First-principles data

With PBE+D3, we obtain for full-Heusler Co2MnSn a magnetic moment of 5.02 μB per formula unit.
Calculations on LuRh3 (Pm-3m) with PBEsol yield a net magnetic moment of 0.00 μB per formula unit.
Calculations on In3AsS3 (R-3m) with r2SCAN+rVV10 yield a magnetic moment per formula unit of 0.00 μB.
With r2SCAN+rVV10, we obtain for InSb10Te (P3m1) a net magnetic moment of 0.00 μB per formula unit.
With r2SCAN, we obtain for AlMo4N5 (P21212) a magnetic moment per formula unit of 0.00 μB.
Calculations on BaEuH2Cl2 (Imma) with HSE06 (remark: another spin order may be lower) yield a net moment of 7.00 μB/formula unit.
Calculations on Rb3Au2I5 (C2/m) with PBE yield a magnetic moment of 0.00 μB per formula unit.
With r2SCANh, we obtain for NaLiMg2P2 (F-43m) a magnetic moment of 0.00 μB per formula unit.